formula  symmetry  case  theory  result
Sc3SnC  Pm-3m  (110) surface, ending in half a plane of Sc over ScSnC  r²SCAN  work function 2.63 eV
AgBSe2  P-1  -  HSE  calculated least direct gap 2.53 eV; calculated band gap with spin-orbit coupling 2.33 eV
C10H8N4O6V  P21  -  r2SCAN+rVV10  volume 10.3 Å³ per atom
Ru1 Se4 Ta1  Pmn2$_{1}$  -  r2SCAN+rVV10  layer thickness between outermost nuclei 3.57 Å; layer strain when freed -0.4 %; layer spacing in the crystal 6.31 Å; shortest contact between layers 3.60 Å